Calculated properties

PET-OMat-S (machine-learned potential) run on InGaPBi (Pmm2) finished: unit-cell volume = 118.8 Å³, number of atoms in the cell = 4
optB88-vdW run on YZrBi (P4/nmm) finished: conventional cell volume = 161.6 Å³, number of atoms in the cell = 6
PET-OMat-S (machine-learned potential) run on Cu3AgCd2Ge2S4Se4 (C2) finished: cell volume (Z = 2) = 729.1 Å³
r²SCAN+U+rVV10 run on Cr(OH)2F·H2O (P2_1) finished: unit-cell volume = 148.5 Å³, number of atoms in the cell = 18, volume per atom = 8.250 Å³
hybrid DFT (HSE06) run on Pb2TiO4 (I4/mmm) finished: volume of the conventional unit cell (14 atoms) = 195.5 Å³
rev-vdW-DF2 run on Si2Te3 (R-3m) finished: unit cell volume (hexagonal axes, Z = 3) = 392.9 Å³
r²SCAN+rVV10 run on LiBiO3 (R-3) finished: cell volume V (hexagonal axes, 30 atoms) = 365.7 Å³
DFT (r2SCAN) run on KBa4B3N6 (Im-3m) finished: unit cell volume = 521.6 Å³, number of formula units Z = 2, volume per atom = 18.63 Å³